Simulation summary

Ag7Al3 [P-1], (100) surface plane, 7.8 Å thick film by r²SCAN (remark: doubtful) → work function 4.3 eV
tetragonal BaTiO3(110)/ZnAl2O4(110) interface, fit 2 by r²SCAN+rVV10 → work of separation 2.79 J/m², shortest distance across 1.82 Å, interface dipole -1.37 eV
CoMoSe4 [P3m1] by r²SCAN+rVV10 → formation energy -0.5 eV per atom
BeMnTe2 [I-42d], same cell size and shape as BeZnTe2 by GGA-PBEsol → theoretical band gap 0.0 eV
La5Ga2Ge [I4/mcm] by r²SCAN → net magnetic moment 0.0 μB per atom
CoB4O7 [Cmcm], spins alternating (001) planes by GGA-PBEsol → largest spin moment on one atom 2.477 μB, energy relative to the ferromagnetic start -2.73 meV per Co atom
C12H8Cl2N4Ni [P2_1/c] by r²SCAN+rVV10 → shear modulus 5.4 GPa, Young's modulus 14.2 GPa, Poisson ratio 0.32, density 1.77 g/cm³, hydrostatic bulk modulus 10.9 GPa, universal anisotropy index 3.3
CdI2-type MgI2 [P-3m1], at 300 K by r²SCAN+rVV10 → frequency below which heat is carried in 100 nm grains (50%) 50 cm-1, frequency below which heat is carried in 100 nm grains (90%) 86 cm-1
BaSnTeO6 [P-31c] by r²SCAN → vibrational free energy (50 K) 67 meV/atom, vibrational free energy (100 K) 65 meV/atom, vibrational free energy (200 K) 54 meV/atom, vibrational free energy (298 K) 37 meV/atom, vibrational free energy (600 K) -54 meV/atom, vibrational free energy (1000 K) -229 meV/atom
HfCoRhGa [F-43m] by r²SCAN → log moment slope with log volume 1.24, hydrostatic bulk modulus 184 GPa
Sr6Ag5Au [Cmmm] by r²SCAN → wavelength (dip in reflectance) 630 nm, reflectance (dip in reflectance) 37 %
K3SbSe3 [P2_13] by r²SCAN+rVV10 → mean Bader basin volume (K) 22.1 Å³, mean Bader basin volume (Sb) 32.6 Å³, mean Bader basin volume (Se) 43.3 Å³
Na6Pb3P4S16 [R3m] by r²SCAN → energy above hull 0.0 meV/atom, cohesive energy 3.45 eV/atom, density 3.41 g/cm³, formation energy with spin-orbit coupling -0.815 eV/atom [lab value: Na6Pb3P4S16 (α, trigonal): density = 3.439 g/cm³ (173 K, calculated from X-ray cell)]
La6Ge2Te3S [C2/m] by r²SCAN+rVV10 → plasma frequency 3.05 eV, rms Fermi velocity 5.45 ×10⁵ m/s, resistivity times mean free path 29.9 ×10⁻¹⁶ Ω m², lowest plasma frequency 2.66 eV, highest plasma frequency 3.25 eV, resistivity times mean free path along best axis 26.2 ×10⁻¹⁶ Ω m²
C20H22CuO4 [P-1] by r²SCAN+rVV10 → electrons per atom (filled shells, O 2p) 4.7, band centre from the valence band top (filled shells, O 2p) -4.18 eV
ordered Cd0.5Zn0.5Te [I-42d], Mn_Zn by r²SCAN+rVV10 with HSE06 band edges → unpaired electrons (charge 0) 5